Calculations on Cs₄Sb₃As₂P [Cm] with DFT (PBE) yield a cell volume of 936.5 Å³ and a number of formula units Z of 2.
With DFT (LDA), we obtain for K2CuAuF6 [I4/mmm] a unit-cell volume of 284.4 Å³ and a number of formula units Z of 2.
With DFT (PBEsol), we obtain for Ta₂WVC₄ [Amm2] a cell volume V (16 atoms) of 168.6 Å³.
Calculations on Na3SbO4 [P4122] with hybrid DFT (HSE06) yield a unit cell volume (Z = 4) of 390.8 Å³ and a volume per atom of 12.21 Å³.
Calculations on orthorhombic SmVO₃ with DFT (PBEsol) yield a volume of the conventional unit cell of 219.7 Å³, a number of atoms in the cell of 20 and a volume per atom of 10.98 Å³.
With DFT (PBE), we obtain for La₂Ni₅Cu₅ [Amm2] a conventional cell volume (24 atoms) of 361.5 Å³ and a volume per atom of 15.06 Å³.
Calculations on Sc₄Ir₂Pt [Fd3̄m] with DFT (r2SCAN) yield a cell volume (112 atoms) of 2158 Å³.
With r2SCAN+rVV10+SOC, we obtain for WReSSe₃ [Pmn2₁] a unit-cell volume of 235.9 Å³, a number of atoms in the cell of 12 and a volume per atom of 19.66 Å³.
Calculations on titanium(IV) oxide (TiO₂) [P3₂21] with PET-OMat-S (machine-learned potential) yield a volume of the unit cell (Z = 3) of 182.1 Å³.
With r2SCAN+rVV10, we obtain for CoNi₃Ga₄Ge₄ [I4̄2m] a conventional cell volume (Z = 2) of 340.7 Å³.
With r2SCAN+rVV10, we obtain for Ra2H2Po [I4/mmm] a unit cell volume of 299.3 Å³ and a number of atoms in the cell of 10.
Calculations on C₁₄H₁₄Cl₂N₂O₄Pt [C2/c] with HSE06+D3 yield a unit cell volume (Z = 4) of 1614 Å³.
Calculations on ZnInPS [R3m] with hybrid DFT (HSE06) yield a volume of the conventional unit cell (hexagonal axes) of 277.0 Å³, a number of formula units Z of 3 and a volume per atom of 23.08 Å³.
With OFR2, we obtain for V₂WRh [P4/mmm] a cell volume V of 55.53 Å³ and a number of formula units Z of 1.
With PBE+D3(BJ), we obtain for YNbSe₂Te₂ [P6̄m2] a cell volume V (6 atoms) of 156.9 Å³.
With DFT (PBEsol), we obtain for Zn₄P₂Sb₃As₃ [P1] a cell volume V of 288.2 Å³, a number of formula units Z of 1 and a volume per atom of 24.02 Å³.
Calculations on trichlorosulfonium tetrachloroaluminate (AlSCl₇) [Pc] with r2SCAN+rVV10 yield a volume of the unit cell of 490.5 Å³ and a number of atoms in the cell of 18.
Calculations on Zr2W [Cmmm] with DFT (LDA) yield a unit cell volume of 227.4 Å³, a number of formula units Z of 4 and a volume per atom of 18.95 Å³.
Calculations on LiRu₂B₂ [Cmmm] with DFT (r2SCAN) yield a cell volume of 98.80 Å³ and a number of formula units Z of 2.
Calculations on KNaO [I4̄] with r2SCANh yield a conventional cell volume of 423.6 Å³, a number of atoms in the cell of 24 and a volume per atom of 17.65 Å³.
Calculations on Si₂GeSn [P3m1] with rVV10 yield a unit-cell volume of 199.4 Å³ and a number of formula units Z of 2.
With PET-OMat-S (machine-learned potential), we obtain for MoWO6 [P4/mmm] a conventional cell volume (8 atoms) of 113.0 Å³.
Calculations on Mg2AgBr5 [Cmcm] with vdW-DF2 yield a volume of the conventional unit cell (32 atoms) of 953.0 Å³.
With DFT (PBEsol), we obtain for Ca4SbSe2Cl [I4/mmm] a volume of the conventional unit cell of 428.2 Å³, a number of formula units Z of 2 and a volume per atom of 26.76 Å³.
With HISS, we obtain for TiNbSb [P4/nmm] a unit cell volume (6 atoms) of 108.8 Å³.
With MACE-MPA-0 (machine-learned potential), we obtain for HfAg₅ [P4/mmm] a conventional cell volume of 112.1 Å³ and a number of formula units Z of 1.
Calculations on HgBeF₄ [P2₁/c] with DFT (r2SCAN) yield a volume of the conventional unit cell (Z = 4) of 278.2 Å³ and a volume per atom of 11.59 Å³.
Calculations on Ta₄MoC₄ [I4/m] with DFT (r2SCAN) yield a cell volume V of 214.1 Å³ and a number of formula units Z of 2.
Calculations on Nb₆Au₇ [R3̄m] with DFT (r2SCAN) yield a unit-cell volume (hexagonal axes, 39 atoms) of 697.0 Å³.
With hybrid DFT (HSE06), we obtain for Pb₃ZnS₄ [Pmn2₁] a cell volume (16 atoms) of 409.3 Å³.
Calculations on Sc2IrAl3 [P63/mmc] with DFT (r2SCAN) yield a cell volume V (12 atoms) of 204.5 Å³.
With SevenNet-0 (machine-learned potential), we obtain for BaBiAsO₆ [P312] a unit cell volume of 145.2 Å³, a number of formula units Z of 1 and a volume per atom of 16.13 Å³.